Crystal; Space group; Functional; Mean distance from the Al site to its first shell of neighbours [Å]
monoclinic Ag2CuAl9; C2/m, monoclinic; PBEsol; 2.814